Within r²SCAN, HfTi2NiPd3As4 (space group Pm) is found to have a cell volume of 181.9 Å³ and a number of atoms in the cell of 11.

Ge2ZrSnO6 (space group Amm2) was studied in SevenNet-l3i5 (machine-learned potential), where its cell volume (Z = 2) equals 287.2 Å³.

the Mg-Ni-Cu compound MgNi2Cu3 (space group P6/mmm) was studied in HSE12s, where its cell volume (Z = 1) equals 80.36 Å³.

BaPbAsBr (space group Pmm2) was studied in GGA-PBE, where its cell volume (4 atoms) equals 192.0 Å³.

Within optB86b-vdW, TaAgGa2 (space group P4/mmm) is found to have a cell volume (4 atoms) of 64.43 Å³.

Mo3Rh6Pt (space group P21/m) was studied in r²SCAN, where its cell volume (20 atoms) equals 285.6 Å³ and its volume per atom equals 14.28 Å³.

Within GGA-PBEsol, magnesium cadmium zinc selenide (Mg3CdZn2Se6) (space group Cm) is found to have a cell volume of 604.9 Å³ and a number of formula units Z of 2.

Within r²SCAN+rVV10, RhI2Cl (space group Cmc21) is found to have a cell volume of 949.8 Å³ and a number of formula units Z of 8.

CH4N2Te (space group P21/c) was studied in rVV10, where its cell volume equals 463.4 Å³ and its number of atoms in the cell equals 32.

Within GGA-PBEsol, In3P2As (space group Immm) is found to have a cell volume of 253.2 Å³, a number of atoms in the cell of 12 and a volume per atom of 21.10 Å³.

radium sulfide (RaS2) (space group C2/c) was studied in r²SCAN, where its cell volume (Z = 4) equals 386.0 Å³ and its volume per atom equals 32.16 Å³.

Within r²SCAN+rVV10, 2H-LiTaS2 is found to have a cell volume (Z = 2) of 123.9 Å³ and a volume per atom of 15.49 Å³.

cubic BaTiO3 (space group Pm-3m) was studied in PET-MAD-S 1.6+D3(BJ) (machine-learned potential), where its cell volume equals 63.08 Å³ and its number of formula units Z equals 1.

Na5PO4Te (space group P4/nmm) was studied in MACE-MPA-0 (machine-learned potential), where its cell volume (Z = 2) equals 423.6 Å³.

Within optPBE-vdW, In2AlAs3 (space group Cm) is found to have a cell volume of 282.8 Å³ and a number of atoms in the cell of 12.

Within PET-MAD-S 1.6 (machine-learned potential), CdHgZnS3 (space group P3m1) is found to have a cell volume of 141.6 Å³ and a number of formula units Z of 1.

the Ag-Ti compound AgTi4 (space group R-3m) was studied in EAM (force field), where its cell volume (hexagonal axes) equals 268.0 Å³ and its number of atoms in the cell equals 15.

Bi6Se4S2Te3 (space group Cm) was studied in PET-MAD-S 1.6+D3(BJ) (machine-learned potential), where its cell volume equals 902.4 Å³ and its number of atoms in the cell equals 30.

the Tm-Pt-Cu-In compound TmPtCu3In (space group P63/mmc) was studied in r²SCAN, where its cell volume (12 atoms) equals 199.7 Å³ and its volume per atom equals 16.64 Å³.

hafnium tungsten aluminum carbide (HfWAlC) (space group P-6m2) was studied in GGA-PBEsol, where its cell volume (Z = 2) equals 115.4 Å³.

Within GGA-PBEsol, lithium copper hafnium sulfide (LiCuHf4S8) (space group F-43m) is found to have a cell volume of 1092 Å³ and a number of atoms in the cell of 56.

zinc hafnium oxide (ZnHfO3) (space group R3c) was studied in r²SCAN, where its cell volume (hexagonal axes, 30 atoms) equals 344.1 Å³.

zirconium vanadium nitride (ZrVN2) (space group P-6m2) was studied in r²SCAN+rVV10, where its cell volume (4 atoms) equals 40.91 Å³.

Within PW91, fcc calcium metal is found to have a cell volume of 167.4 Å³ and a number of atoms in the cell of 4.